tetragonal HfO4Sn (I41/a, No. 88) was studied in PET-OMat-S (machine-learned potential), where its unit-cell volume (Z = 4) equals 278.2 Å³ and its volume per atom equals 11.59 Å³.
ω-zirconium was studied in CHGNet 0.3.0 (machine-learned potential), where its unit-cell volume equals 69.50 Å³ and its number of atoms in the cell equals 3.
Within LDA, Mg2ZnS2Se (Cmc21) is found to have a unit-cell volume (24 atoms) of 523.4 Å³.
orthorhombic Br2F2Ti (Cmmm, No. 65) was studied in PET-OMAD-S+D3(BJ) (machine-learned potential), where its unit-cell volume equals 232.6 Å³, its number of formula units Z equals 2 and its volume per atom equals 23.26 Å³.
Within r²SCAN+D3, half-Heusler NiSbTi is found to have a unit-cell volume (12 atoms) of 202.9 Å³.
Within r²SCAN+rVV10, Li3MoO4(OH) (R3m) is found to have a unit-cell volume (hexagonal axes) of 367.8 Å³ and a number of atoms in the cell of 30.
TiNb (Pmmn) was studied in PBEsol, where its unit-cell volume equals 68.79 Å³ and its number of atoms in the cell equals 4.
hexagonal BaHfO9Si3 (P-6c2, No. 188) was studied in PET-MAD-S 1.6 (machine-learned potential), where its unit-cell volume (Z = 2) equals 397.5 Å³.
rhombohedral SiTeY2 (R-3m, No. 166) was studied in r²SCAN+rVV10, where its unit-cell volume (hexagonal axes) equals 327.1 Å³, its number of formula units Z equals 3 and its volume per atom equals 27.26 Å³.
hexagonal AsHg2PSr2 (P-6m2, No. 187) was studied in HSE12+SOC, where its unit-cell volume equals 158.8 Å³ and its number of formula units Z equals 1.
rhombohedral As3Bi (R-3m, No. 166) was studied in PET-OMAD-S (machine-learned potential), where its unit-cell volume (hexagonal axes, Z = 6) equals 606.9 Å³.
MoVB4 (Immm) was studied in HISS, where its unit-cell volume (12 atoms) equals 96.37 Å³.
trigonal Al2Co2Ge (P-3m1, No. 164) was studied in r2SCAN, where its unit-cell volume equals 66.11 Å³ and its number of atoms in the cell equals 5.
triclinic ZnC3H9P2O6N·H2O (P-1, No. 2) was studied in HSE06+D3, where its unit-cell volume equals 449.0 Å³, its number of formula units Z equals 2 and its volume per atom equals 8.980 Å³.
orthorhombic zirconium monogermanide (ZrGe) (Cmcm, No. 63) was studied in PET-OMat-S (machine-learned potential), where its unit-cell volume (8 atoms) equals 172.6 Å³.
inverse spinel zinc orthostannate (Imma, No. 74) was studied in r2SCAN, where its unit-cell volume (Z = 4) equals 324.2 Å³.
Li2SrBe4O6 (P4/ncc) was studied in r2SCAN, where its unit-cell volume (52 atoms) equals 454.5 Å³.
Within MACE-MPA-0 (machine-learned potential), trigonal Al2Ni (P-3m1, No. 164) is found to have a unit-cell volume of 41.48 Å³ and a number of formula units Z of 1.
Within r2SCAN, tetragonal CoHf4Pt (I422, No. 97) is found to have a unit-cell volume (12 atoms) of 227.6 Å³ and a volume per atom of 18.97 Å³.
orthorhombic BiCu2In4SbTe4 (C222, No. 21) was studied in r²SCAN+SOC, where its unit-cell volume equals 781.0 Å³ and its number of atoms in the cell equals 24.
tetragonal zinc orthotitanate (Zn2TiO4) (I4/mmm, No. 139) was studied in MACE-MPA-0 (machine-learned potential), where its unit-cell volume (14 atoms) equals 160.0 Å³.
Li2YBiTe4 (P2/m) was studied in r2SCAN, where its unit-cell volume (Z = 1) equals 236.3 Å³ and its volume per atom equals 29.54 Å³.
Within r²SCAN+rVV10, TlICl (I4/mmm) is found to have a unit-cell volume of 509.9 Å³ and a number of atoms in the cell of 12.
trigonal IrRhS6Sr (P312, No. 149) was studied in LDA, where its unit-cell volume (Z = 1) equals 174.7 Å³.